Task: estimate the r2SCAN result for Cu₄Al₃ [C2/m, #12].
Answer: formation energy from the elements -0.17 eV per atom

Q: What does r2SCAN give for MgP8N14 [Cmcm]?
A: The formation energy from the elements is -0.59 eV per atom.

Task: estimate the SG4 result for KRbCu₂ZrTe₄ [P2, #3].
Answer: formation energy from the elements -0.67 eV per atom

Measurements on WN (P-6m2) find a formation enthalpy of -24.5 kJ/mol, or -0.127 eV/atom (δ, WC-type, 298 K).
Task: estimate the r2SCAN result for δ-tungsten mononitride [P-6m2, #187].
Answer: formation energy from the elements -0.15 eV per atom

Q: What does PET-MAD-S 1.6 (machine-learned potential) give for La₂AlTe [Cmcm, #63]?
A: The formation energy from the elements is -1.14 eV per atom.

Q: What does r2SCANh give for CdGa18P18S [P1]?
A: The formation energy from the elements is -0.54 eV per atom.

Task: estimate the PBEsol result for Sr₂AlInSn₃ [Cm, #8] (1/1 superlattice).
Answer: formation energy from the elements -0.43 eV per atom

Q: What does PBEsol give for KAg₂PO₃S [Cm, #8]?
A: The formation energy from the elements is -1.27 eV per atom.

Task: estimate the r2SCAN+rVV10 result for TaMoSe [P4/nmm, #129].
Answer: formation energy from the elements -0.40 eV per atom

Task: estimate the r2SCAN result for NaMg₄As₃ [R-3m, #166].
Answer: formation energy from the elements -0.77 eV per atom

Q: What does r2SCAN give for Ta₄Al₂CN [P-31m, #162]?
A: The formation energy from the elements is -0.67 eV per atom.

Task: estimate the r2SCAN+rVV10 result for RbHoSnI₆ [P312, #149].
Answer: formation energy from the elements -1.25 eV per atom

Q: What does r2SCAN give for Ti₃GaC [Pmmm, #47]?
A: The formation energy from the elements is -0.65 eV per atom.

Q: What does r2SCAN+rVV10 give for C5H10N2O6 [P21]?
A: The formation energy from the elements is -0.72 eV per atom.

Q: What does PBEsol give for Pd₆Mn₅Fe [C2/m, #12] (remark: not the ground state; doubtful: the run may have ended in a false, metastable or unconverged electronic or spin state)?
A: The formation energy from the elements is 0.03 eV per atom.

Task: estimate the r2SCAN result for Mn₂InC [R-3m, #166].
Answer: formation energy from the elements -0.04 eV per atom

Task: estimate the r2SCAN+rVV10 result for K2LiAsBr6 [R-3].
Answer: formation energy from the elements -1.31 eV per atom

Task: estimate the r2SCAN result for Hf₂Ir₆B [Fm-3m, #225].
Answer: formation energy from the elements -0.92 eV per atom

Task: estimate the MACE-MPA-0+D3(BJ) (machine-learned potential) result for Ba₃Sr₂CaO₆ [C2, #5].
Answer: formation energy from the elements -2.84 eV per atom

Task: estimate the BEEF-vdW result for TiMnCo₆ [P4/mmm, #123] (remark: doubtful).
Answer: formation energy from the elements -0.06 eV per atom

Q: What does r2SCAN give for Mg₈Pt₄Pd₂LiZn [P2/m, #10]?
A: The formation energy from the elements is -0.72 eV per atom.

Q: What does HSE06 give for VAs₄ [C2/c, #15]?
A: The formation energy from the elements is -0.17 eV per atom.

Task: estimate the r2SCAN+rVV10 result for NiZnGa [P4/nmm, #129].
Answer: formation energy from the elements -0.20 eV per atom

Q: What does r2SCAN give for BaMg₂In₂N₄ [P4₂/n, #86]?
A: The formation energy from the elements is -0.58 eV per atom.

Task: estimate the PET-MAD-S 1.6 (machine-learned potential) result for Cu₃Ag [I4/mmm, #139].
Answer: formation energy from the elements 0.09 eV per atom

Task: estimate the r2SCAN result for Zr3Mn4Ge4 [Immm].
Answer: formation energy from the elements -0.57 eV per atom

Measurements on FeOCl (Pmmn) find a formation enthalpy of -408.4 kJ/mol (rhombic, 298 K).
Task: estimate the optB88-vdW result for iron oxychloride [Pmmn, #59].
Answer: formation energy from the elements -1.26 eV per atom

Q: What does r2SCAN give for SrLaAlS₄ [P2₁/m, #11]?
A: The formation energy from the elements is -2.08 eV per atom.

Q: What does rev-vdW-DF2 give for A15 Nb₃Au?
A: The formation energy from the elements is -0.11 eV per atom.

Q: What does HSE06 give for ScInN2 [P4mm]?
A: The formation energy from the elements is -0.88 eV per atom.

Q: What does r2SCAN give for GdWO4Cl [C2/m]?
A: The formation energy from the elements is -2.81 eV per atom.

Task: estimate the HSE06 result for BeAg2I4 [I-42m].
Answer: formation energy from the elements -0.60 eV per atom